optB88-vdW predicts that rock-salt CoO [Fm-3m] has a unit-cell volume (Z = 4) of 73.36 Å³. PBE gives calcite-type CdCO3 a unit cell volume (hexagonal axes, Z = 6) of 362.0 Å³. LDA predicts that LaNbSi3 [P63/mmc] has a volume of the unit cell (10 atoms) of 187.7 Å³. PBE gives BaSr [Pm-3m] a cell volume V of 117.9 Å³ and a number of formula units Z of 1. MACE-MPA-0 (machine-learned potential) predicts that MgCu3O4 [P3m1] has a volume of the conventional unit cell (Z = 1) of 94.25 Å³ and a volume per atom of 11.78 Å³. PBE gives Ba2PbMnO6 [Fm-3m] a unit cell volume of 562.4 Å³, a number of formula units Z of 4 and a volume per atom of 14.06 Å³. rev-vdW-DF2 gives WAsF [P-6m2] a unit cell volume (Z = 2) of 94.80 Å³. r²SCAN+rVV10 predicts that C14H10N2Se [C2/c] has a volume of the unit cell (108 atoms) of 1071 Å³.